Computed values

Formula	Symmetry	Functional	Remark	Result
VSe (vanadium(II) selenide)	P-6m2, #187	DFT-PBEsol	-	unit cell volume (Z = 1) 29.90 Å³
InPd5	P-62m, #189	DFT-r2SCAN	-	unit cell volume 93.72 Å³; number of atoms in the cell 6
NiMn3Se6	R-3, #148	DFT-PBEsol	-	conventional cell volume (hexagonal axes) 529.2 Å³; number of atoms in the cell 30
ordered Sc0.5In0.5N	C2/m, #12	PET-OMat-S (machine-learned potential)	-	unit cell volume 196.7 Å³; number of atoms in the cell 16
SrLi2Na2P2	R-3m, #166	DFT-HSE06	-	cell volume (hexagonal axes) 436.0 Å³; number of formula units Z 3
HgSn4PbSe6	P2/m, #10	optB88-vdW	-	volume of the unit cell (Z = 1) 339.3 Å³
rock-salt sodium fluoride	Fm-3m, #225	DFT (LDA)	-	volume of the unit cell (Z = 4) 92.54 Å³
SnSi5C6	P3m1, #156	GFN1-xTB (tight binding)	-	volume of the unit cell 139.0 Å³; number of atoms in the cell 12; volume per atom 11.59 Å³
Mn2OCl2	Fddd, #70	r²SCAN+U+rVV10	-	cell volume (Z = 8) 715.6 Å³
NiCoIrNb	Pmmm, #47	TPSS	-	volume of the unit cell (4 atoms) 52.57 Å³
Pt5CaSb	R-3m, #166	DFT-r2SCAN	-	cell volume V (hexagonal axes, 42 atoms) 767.3 Å³
WPd3	P63/mmc	HSEsol	-	cell volume V 115.1 Å³; number of atoms in the cell 8
NaCu15Zn8Sn8OTe7Se24	P1	HSEsol	-	unit-cell volume (Z = 1) 1529 Å³
Hf2CS MAX phase	-	MACE-MPA-0 (machine-learned potential)	-	conventional cell volume 119.0 Å³; number of formula units Z 2; volume per atom 14.87 Å³
BeMgS2	I-42d, #122	r²SCANh	-	volume of the unit cell (Z = 4) 289.3 Å³
CuAl2PTe2	I-4m2	PET-MAD-S 1.6+D3(BJ) (machine-learned potential)	-	conventional cell volume 293.8 Å³; number of formula units Z 2
Ni2PdCo3	P4/mmm, #123	PET-OMat-S (machine-learned potential)	-	volume of the unit cell (6 atoms) 70.14 Å³; volume per atom 11.69 Å³
Bi4Hf3CsAs	P6/mmm, #191	DFT-r2SCAN	-	unit cell volume 295.4 Å³; number of atoms in the cell 9
Zr5Sb4	P63/mcm	DFT-r2SCAN	-	unit-cell volume 400.5 Å³; number of formula units Z 2; volume per atom 22.25 Å³
α-iron sesquioxide	-	r²SCAN+D4	-	unit cell volume (hexagonal axes) 296.7 Å³; number of atoms in the cell 30; volume per atom 9.890 Å³
Ni3MoSi5	P3m1, #156	DFT-r2SCAN	-	cell volume (Z = 1) 120.4 Å³
NdS2	P21/c	DFT-PBEsol	-	unit cell volume (Z = 4) 246.2 Å³; volume per atom 20.51 Å³
Rb2SiSe3	P-1, #2	MACE-MPA-0 (machine-learned potential)	doubtful	unit cell volume 416.1 Å³; number of atoms in the cell 12; volume per atom 34.68 Å³
NiC4N3	Fmmm, #69	r²SCAN+rVV10	-	volume of the unit cell 833.3 Å³; number of atoms in the cell 64; volume per atom 13.02 Å³
LiInS2	Pna21	PBE+D3	-	cell volume (Z = 4) 355.8 Å³
ordered NbGa0.75Al0.25	Pmm2, #25	PET-OMat-S (machine-learned potential)	-	unit cell volume (8 atoms) 134.8 Å³
Co4MoHf5	P4/mmm, #123	PET-OMat-S (machine-learned potential)	-	cell volume V (Z = 1) 162.3 Å³
ordered Sc0.25In0.75N	P3m1, #156	MS2	-	volume of the unit cell (8 atoms) 122.8 Å³
Pd2MnMg	I4/mmm, #139	DFT-r2SCAN	-	unit cell volume (8 atoms) 122.1 Å³
InAl2B2Sb4As	Imm2	MACE-MPA-0 (machine-learned potential)	-	unit-cell volume (20 atoms) 491.0 Å³
Th3P4-type Pa3As4	-	DFT-PBEsol	-	unit cell volume 605.1 Å³; number of formula units Z 4
GdWB4	Pbam	PBE+U	-	unit cell volume (Z = 4) 259.9 Å³